NdNiP (P63/mmc)
functional: r2SCAN
colour CIELAB (L*): 66
colour CIELAB (a*): 2
colour CIELAB (b*): 7
colour CIELAB (C*): 7

CoRhAs (Pnma)
functional: r2SCAN
colour CIELAB (L*): 75
colour CIELAB (b*): 0.00
colour CIELAB (C*): 1

manganese nickel arsenide (Mn<sub>6</sub>Ni<sub>16</sub>As<sub>7</sub>) (Fm-3m)
functional: r2SCAN
colour CIELAB (L*): 75
colour CIELAB (b*): 1
colour CIELAB (C*): 3

Sn4TeSe4 (I4/m)
functional: r2SCAN+rVV10
colour CIELAB (L*): 78
colour CIELAB (a*): -5
colour CIELAB (b*): -2
colour CIELAB (C*): 5

MgPdAs (F-43m)
functional: r2SCAN
colour CIELAB (L*): 55
colour CIELAB (a*): 44
colour CIELAB (b*): 4
colour CIELAB (C*): 44

Ti4CoGe (P4/mcc)
functional: r2SCAN
colour CIELAB (L*): 76
colour CIELAB (a*): 1
colour CIELAB (b*): 0.00
colour CIELAB (C*): 1

Rh-Cu-Zn compound RhCu<sub>2</sub>Zn<sub>3</sub> (Cmmm)
functional: r2SCAN
colour CIELAB (L*): 83
colour CIELAB (a*): 1
colour CIELAB (b*): 10
colour CIELAB (C*): 10

Mg2Pd5Al (Pbam)
functional: r2SCAN
colour CIELAB (L*): 84
colour CIELAB (a*): 2
colour CIELAB (b*): 5
colour CIELAB (C*): 5

La-Mg-Ga compound La<sub>3</sub>Mg<sub>2</sub>Ga<sub>4</sub> (C2/m)
functional: r2SCAN
colour CIELAB (L*): 78
colour CIELAB (a*): -1
colour CIELAB (b*): 0.00
colour CIELAB (C*): 1

zirconium nickel gallium antimonide (Zr<sub>2</sub>Ni<sub>4</sub>GaSb) (P-3m1)
functional: r2SCAN
colour CIELAB (L*): 75
colour CIELAB (a*): -1
colour CIELAB (b*): -3
colour CIELAB (C*): 3

strontium tin bismuth nitride (Sr<sub>2</sub>SnBiN) (P4/mmm)
functional: r2SCAN+rVV10
colour CIELAB (L*): 77
colour CIELAB (a*): 4
colour CIELAB (b*): 4
colour CIELAB (C*): 6

Sc-Ni-Cu-Al compound ScNiCuAl (F-43m)
functional: r2SCAN
colour CIELAB (L*): 75
colour CIELAB (a*): 0.00
colour CIELAB (b*): 13
colour CIELAB (C*): 13

lanthanum rhodium antimonide (LaRh<sub>6</sub>Sb<sub>4</sub>) (P-6m2)
functional: r2SCAN
colour CIELAB (L*): 78
colour CIELAB (a*): -4
colour CIELAB (b*): 8
colour CIELAB (C*): 9

Sr2Pt4SnGe3 (P-4m2)
functional: r2SCAN
colour CIELAB (L*): 82
colour CIELAB (a*): 1
colour CIELAB (b*): 9
colour CIELAB (C*): 9

Ru-Zn-Al compound Ru<sub>5</sub>ZnAl<sub>6</sub> (Immm)
functional: r2SCAN
colour CIELAB (L*): 76
colour CIELAB (a*): -1
colour CIELAB (b*): 6
colour CIELAB (C*): 6

Ca2Au3Sn2 (R-3m)
functional: r2SCAN
colour CIELAB (L*): 82
colour CIELAB (a*): -1
colour CIELAB (b*): -1
colour CIELAB (C*): 1

lutetium hafnium hydride (LuHfH<sub>4</sub>) (P4/mmm)
functional: r2SCAN
colour CIELAB (L*): 69
colour CIELAB (a*): 3
colour CIELAB (b*): 0.00
colour CIELAB (C*): 3

magnesium palladium phosphide (Mg<sub>2</sub>Pd<sub>6</sub>P) (Immm)
functional: r2SCAN
colour CIELAB (L*): 76
colour CIELAB (a*): 5
colour CIELAB (b*): 3
colour CIELAB (C*): 6

Zr-Pt-Cu compound Zr<sub>2</sub>PtCu (P2<sub>1</sub>/m)
functional: r2SCAN
colour CIELAB (L*): 77
colour CIELAB (a*): 2
colour CIELAB (b*): 10
colour CIELAB (C*): 10

Ba-Pt-Ag-Ga compound Ba<sub>2</sub>Pt<sub>3</sub>AgGa<sub>4</sub> (P-4m2)
functional: r2SCAN
colour CIELAB (L*): 82
colour CIELAB (a*): -5
colour CIELAB (b*): 8
colour CIELAB (C*): 10

Y<sub>2</sub>OS (P4/nmm)
functional: r2SCAN
colour CIELAB (L*): 67
colour CIELAB (a*): 6
colour CIELAB (b*): -7
colour CIELAB (C*): 10

Sc4Ni2GaGe4 (C2/m)
functional: r2SCAN
colour CIELAB (L*): 76
colour CIELAB (a*): 0.00
colour CIELAB (b*): 3
colour CIELAB (C*): 3

Ho-Pd-Al compound HoPdAl (Pnma)
functional: r2SCAN
colour CIELAB (L*): 81
colour CIELAB (a*): -1
colour CIELAB (b*): 4
colour CIELAB (C*): 4

ErTiGe (P4/nmm)
functional: r2SCAN
colour CIELAB (L*): 74
colour CIELAB (a*): 2
colour CIELAB (b*): -5
colour CIELAB (C*): 5

Ta-Ru compound TaRu<sub>3</sub> (Pnma)
functional: r2SCAN
colour CIELAB (L*): 85
colour CIELAB (a*): 0.00
colour CIELAB (b*): 1
colour CIELAB (C*): 1

Cu-Ti-In compound Cu<sub>2</sub>TiIn (P6<sub>3</sub>/mmc)
functional: r2SCAN
colour CIELAB (L*): 76
colour CIELAB (a*): -3
colour CIELAB (b*): 5
colour CIELAB (C*): 6

La-Cu-Sn compound La<sub>4</sub>Cu<sub>2</sub>Sn<sub>5</sub> (C2/m)
functional: r2SCAN
colour CIELAB (L*): 78
colour CIELAB (a*): 0.00
colour CIELAB (b*): 4
colour CIELAB (C*): 4

C15 Pt<sub>2</sub>Nd
functional: r2SCAN
colour CIELAB (L*): 83
colour CIELAB (a*): -2
colour CIELAB (b*): 3
colour CIELAB (C*): 4

calcium rhodium copper silicide (Ca<sub>2</sub>Rh<sub>2</sub>CuSi<sub>3</sub>) (Amm2)
functional: r2SCAN
colour CIELAB (L*): 77
colour CIELAB (a*): 1
colour CIELAB (b*): 3
colour CIELAB (C*): 3

ScCu3 (Pmmn)
functional: r2SCAN
colour CIELAB (L*): 76
colour CIELAB (a*): 5
colour CIELAB (b*): 2
colour CIELAB (C*): 5

W-Mo compound W<sub>5</sub>Mo<sub>4</sub> (C2/m)
functional: r2SCAN
colour CIELAB (L*): 80
colour CIELAB (a*): 0.00
colour CIELAB (b*): 2
colour CIELAB (C*): 2

calcium nickel silicide (CaNiSi<sub>2</sub>) (P6<sub>3</sub>/mmc)
functional: r2SCAN
colour CIELAB (L*): 70
colour CIELAB (a*): 3
colour CIELAB (b*): 5
colour CIELAB (C*): 6